According to r2SCAN, SmPdP (P63/mmc) has an optical dielectric constant (real part, 633 nm) of 7.9 and an imaginary dielectric function ε2(633 nm) of 18.
According to r2SCAN, Pt8InAl2 (C2/m) has an optical dielectric constant (real part, 633 nm) of -7.5 and an imaginary dielectric function ε2(633 nm) of 23.
At the r2SCAN level, LaMg2Si2 (I4/mmm) shows an optical dielectric constant (real part, 633 nm) of 5.3 and an imaginary dielectric function ε2(633 nm) of 17.
At the r2SCAN level, Ca2Pt3Ge2 (C2/m) shows an optical dielectric constant (real part, 633 nm) of -3.7 and an imaginary dielectric function ε2(633 nm) of 12.
At the r2SCAN level, Sr2PdPt2 (Immm) shows an optical dielectric constant (real part, 633 nm) of 1.3 and an imaginary dielectric function ε2(633 nm) of 9.2.
According to r2SCAN, MgTa3S6 (P6322) has an optical dielectric constant (real part, 633 nm) of 12 and an imaginary dielectric function ε2(633 nm) of 1.2.
According to r2SCAN, CaNiAl2 (Cmcm) has an optical dielectric constant (real part, 633 nm) of -1.7 and an imaginary dielectric function ε2(633 nm) of 12.
According to r2SCAN, Dy2Ni3B6 (Cmmm) has an optical dielectric constant (real part, 633 nm) of -5.2 and an imaginary dielectric function ε2(633 nm) of 18.